Computed values

trigonal Ru2HfN3 (space group P-3m1, trigonal) / DFT-PBEsol / conventional cell volume 60.02 Å³ / number of atoms in the cell 6